First-principles data

Compound	Symmetry	Case	Method	Remark	Result
Hg2Cd3MgSe6	P3m1	-	DFT (PBEsol)	-	elastic modulus C44 12.39 GPa; polycrystalline Poisson's ratio ν (Hill average) 0.371; polycrystalline longitudinal sound velocity 3.378 km/s; isotropic aggregate V_S 1.528 km/s; θ_D from the mean sound velocity 168.8 K
Zn2MgS2Se	I-4m2	-	PET-MAD-S 1.6 (machine-learned potential)	-	elastic modulus C44 38.41 GPa; polycrystalline Poisson's ratio ν (Hill average) 0.311; polycrystalline longitudinal sound velocity 5.175 km/s; isotropic aggregate V_S 2.708 km/s; θ_D from the mean sound velocity 323.7 K
ordered Cs0.25Rb0.75GdS2	R-3m	on the lattice of CsRb3Gd4Se8	HSE12	-	elastic modulus C44 12.86 GPa; max. atomic spin moment m_s 7.032 μB; polycrystalline Poisson's ratio ν (Hill average) 0.197; polycrystalline longitudinal sound velocity 3.515 km/s; isotropic aggregate V_S 2.159 km/s; θ_D from the mean sound velocity 223.5 K
MgHg2ZnTe4	I-4	on the lattice of CdHg2ZnTe4	MACE-MPA-0 (machine-learned potential)	-	elastic modulus C44 21.23 GPa; polycrystalline Poisson's ratio ν (Hill average) 0.309; polycrystalline longitudinal sound velocity 3.042 km/s; isotropic aggregate V_S 1.600 km/s; θ_D from the mean sound velocity 162.9 K
Mn2Ni3Ge	P63/mmc	-	PET-OMat-S (machine-learned potential)	-	elastic modulus C44 40.86 GPa; polycrystalline Poisson's ratio ν (Hill average) 0.299; polycrystalline longitudinal sound velocity 5.235 km/s; isotropic aggregate V_S 2.801 km/s; θ_D from the mean sound velocity 400.6 K
InAl4As4Sb	R3m	-	PET-OMat-S (machine-learned potential)	-	elastic modulus C44 28.45 GPa; polycrystalline Poisson's ratio ν (Hill average) 0.262; calculated Vickers hardness (empirical relation) 4.931 GPa; polycrystalline longitudinal sound velocity 4.954 km/s; isotropic aggregate V_S 2.814 km/s; θ_D from the mean sound velocity 314.6 K
NiCsC2N2Br	I4/mmm	-	r2SCAN meta-GGA	-	elastic modulus C44 5.36 GPa; max. atomic spin moment m_s 1.598 μB; polycrystalline Poisson's ratio ν (Hill average) 0.310
AlAg3Au4	P4/mmm	-	EAM (force field)	doubtful: it relaxed to a cell whose proportions differ from the given one's by over 8%	elastic modulus C44 44.84 GPa; polycrystalline Poisson's ratio ν (Hill average) 0.386; polycrystalline longitudinal sound velocity 3.509 km/s; isotropic aggregate V_S 1.512 km/s; θ_D from the mean sound velocity 198.7 K
CoHf6Se2	P-62m	-	MACE-MPA-0 (machine-learned potential)	-	elastic modulus C44 76.71 GPa; polycrystalline Poisson's ratio ν (Hill average) 0.335; polycrystalline longitudinal sound velocity 4.067 km/s; isotropic aggregate V_S 2.028 km/s; θ_D from the mean sound velocity 254.3 K
GaNi2Mo	P4/mmm	-	PET-OMat-S (machine-learned potential)	-	elastic modulus C44 120.2 GPa; polycrystalline Poisson's ratio ν (Hill average) 0.318; polycrystalline longitudinal sound velocity 5.648 km/s; isotropic aggregate V_S 2.918 km/s; θ_D from the mean sound velocity 417.2 K
Ga2InSb3	I-4m2	-	DFT (PBEsol)	-	elastic modulus C44 32.85 GPa; polycrystalline Poisson's ratio ν (Hill average) 0.272; calculated Vickers hardness (empirical relation) 3.906 GPa; polycrystalline longitudinal sound velocity 3.837 km/s; isotropic aggregate V_S 2.146 km/s; θ_D from the mean sound velocity 227.6 K
CsInCdBr6	P312	-	MACE-MPA-0 (machine-learned potential)	-	elastic modulus C44 4.32 GPa; polycrystalline Poisson's ratio ν (Hill average) 0.314; polycrystalline longitudinal sound velocity 2.287 km/s; isotropic aggregate V_S 1.191 km/s; θ_D from the mean sound velocity 114.3 K
AuNaF6	R-3	-	DFT (PBEsol)	-	elastic modulus C44 8.49 GPa
Ga2BaAs2	R-3m	-	MACE-MPA-0 (machine-learned potential)	-	elastic modulus C44 32.82 GPa; polycrystalline Poisson's ratio ν (Hill average) 0.243; polycrystalline longitudinal sound velocity 3.837 km/s; isotropic aggregate V_S 2.235 km/s; θ_D from the mean sound velocity 247.1 K
AlNb2MoC2	P3m1	-	PET-OMat-S (machine-learned potential)	-	elastic modulus C44 130.4 GPa; polycrystalline Poisson's ratio ν (Hill average) 0.257; polycrystalline longitudinal sound velocity 7.071 km/s; isotropic aggregate V_S 4.046 km/s; θ_D from the mean sound velocity 564.8 K
CuIr8	I4/mmm	-	PET-OMAD-S (machine-learned potential)	-	elastic modulus C44 228.5 GPa; polycrystalline Poisson's ratio ν (Hill average) 0.263; polycrystalline longitudinal sound velocity 5.354 km/s; isotropic aggregate V_S 3.034 km/s; θ_D from the mean sound velocity 418.4 K
TaSiC2	R3m	-	SevenNet-0 (machine-learned potential)	-	elastic modulus C44 58.08 GPa; polycrystalline Poisson's ratio ν (Hill average) 0.341; polycrystalline longitudinal sound velocity 6.042 km/s; isotropic aggregate V_S 2.971 km/s; θ_D from the mean sound velocity 431.4 K
Co2LiIO6	R3	-	PET-OMat-S (machine-learned potential)	-	elastic modulus C44 82.50 GPa; polycrystalline Poisson's ratio ν (Hill average) 0.255; polycrystalline longitudinal sound velocity 6.073 km/s; isotropic aggregate V_S 3.482 km/s; θ_D from the mean sound velocity 530.7 K
SrCsSb	P63/mmc	-	MACE-MPA-0 (machine-learned potential)	-	elastic modulus C44 20.74 GPa; polycrystalline Poisson's ratio ν (Hill average) 0.232; polycrystalline longitudinal sound velocity 3.094 km/s; isotropic aggregate V_S 1.827 km/s; θ_D from the mean sound velocity 177.6 K
BAl4PSb4	R3m	-	MACE-MPA-0 (machine-learned potential)	-	elastic modulus C44 24.55 GPa; polycrystalline Poisson's ratio ν (Hill average) 0.318; calculated Vickers hardness (empirical relation) 3.933 GPa; polycrystalline longitudinal sound velocity 4.851 km/s; isotropic aggregate V_S 2.507 km/s; θ_D from the mean sound velocity 283.8 K
AgCu2SbS4	I-42m	-	r2SCAN meta-GGA	-	elastic modulus C44 27.68 GPa; polycrystalline Poisson's ratio ν (Hill average) 0.358; polycrystalline longitudinal sound velocity 4.520 km/s; isotropic aggregate V_S 2.124 km/s; θ_D from the mean sound velocity 258.6 K
Mo5Ta2Ti	I4/mmm	-	PET-OMat-S (machine-learned potential)	-	elastic modulus C44 42.73 GPa; polycrystalline Poisson's ratio ν (Hill average) 0.377; polycrystalline longitudinal sound velocity 5.073 km/s; isotropic aggregate V_S 2.251 km/s; θ_D from the mean sound velocity 298.2 K
RhZr3Hf2	R-3m	-	SevenNet-l3i5 (machine-learned potential)	-	elastic modulus C44 16.75 GPa; polycrystalline Poisson's ratio ν (Hill average) 0.418; polycrystalline longitudinal sound velocity 3.869 km/s; isotropic aggregate V_S 1.450 km/s; θ_D from the mean sound velocity 176.1 K
Sn2Pb3S2Se3	R3m	-	PET-MAD-S 1.6 (machine-learned potential)	-	elastic modulus C44 38.73 GPa; polycrystalline Poisson's ratio ν (Hill average) 0.291; polycrystalline longitudinal sound velocity 3.470 km/s; isotropic aggregate V_S 1.884 km/s; θ_D from the mean sound velocity 207.0 K